{"formula": "triclinic SbAs3Se6", "sg": "P-1, triclinic", "xc": "an optimally tuned hybrid (PBE-based, with a spin-orbit correction)", "computed band gap indirectness (E_dir − Eg) from the optimally tuned hybrid [eV]": 0.23}
{"formula": "tetragonal HgCl2", "sg": "P42/mnm, tetragonal", "xc": "an optimally tuned hybrid (PBE-based, with a spin-orbit correction)", "computed band gap indirectness (E_dir − Eg) from the optimally tuned hybrid [eV]": 0.70}
{"formula": "monoclinic Pb3GeS4", "sg": "Pm, monoclinic", "xc": "an optimally tuned hybrid (PBE-based, with a spin-orbit correction)", "computed band gap indirectness (E_dir − Eg) from the optimally tuned hybrid [eV]": 0.23}
{"formula": "orthorhombic Rb2SnAs2", "sg": "Ibam, orthorhombic", "xc": "an optimally tuned hybrid (PBE-based, with a spin-orbit correction)", "computed band gap indirectness (E_dir − Eg) from the optimally tuned hybrid [eV]": 0.20}